Computed values

tetragonal Cd2Hg2ZnS5 (I-4m2, no. 119), (001) in-plane biaxial strain of -0.5% by GGA-PBEsol => total energy per atom referenced to zero strain 0.197 meV per atom, avg. in-plane stress (+ = tension) -0.267 GPa
MgCuZn (P-4m2) by r²SCAN => spectral width of the hyperbolic regime 0.00 eV, average interband ε₂ between 800 and 2500 nm 64
(101) orthorhombic SrLu2O4 surface (Pnma, no. 62) by r²SCAN => surface energy 1.4 J m⁻²
trigonal Ti4CSb2N (P-3m1, no. 164) by r²SCAN (remark: metallic, and in good metals electrons carry most of the heat) => electronic part of the thermal conductivity at 300 K derived from the electrical resistivity via the W–F law 31 W m-1 K-1, B/G ratio 2.44, P-wave velocity VP 6.03 km/s, transverse speed of sound 3.10 km/s, vm 3.48 km/s, Debye temp. 422 K, theoretical minimum κL 1.1 W m-1 K-1